{"formula": "monoclinic AlNbO4", "sg": "C2/m", "xc": "r²SCAN", "volume of the unit cell [Å³]": 282.2, "number of atoms in the cell": 24}